DFT results

1. trigonal yttrium silver scandium oxide (YAg₂ScO₄) (P3̄m1): r2SCAN energy separation between the two highest valence bands 0.00 eV
2. KNaZrCl6 (P-31c): r²SCAN+rVV10 energy separation between the two highest valence bands 0.00 eV
3. Sr4Sn4O11 (P1): r2SCAN energy separation between the two highest valence bands 1.98 eV
4. Ba2AlPaO6 (Fm-3m): r2SCAN energy separation between the two highest valence bands 0.00 eV
5. orthorhombic sodium silver tin chloride (NaAgSnCl₄) (Imma): r²SCAN+rVV10 energy separation between the two highest valence bands 0.00 eV
6. triclinic ordered AgCd₀.₅Zn₁.₅GaS₄ (P1): r2SCAN energy separation between the two highest valence bands 0.01 eV
7. orthorhombic sodium silver fluoride (NaAg₃F₄) (Pmmn): r2SCAN energy separation between the two highest valence bands 0.00 eV
8. thortveitite-type Y₂Si₂O₇: r2SCAN energy separation between the two highest valence bands 0.07 eV